DFT results

Formula & Symmetry & Method & Unit cell volume (12 atoms) [Å³] \\
\hline
Al3PSb2 & I-4m2, tetragonal & r2SCAN meta-GGA & 314.7 \\